VRu₂Ir₆ (C2/m) was studied in DFT-r2SCAN, where its volume of the unit cell (Z = 2) equals 250.2 Å³.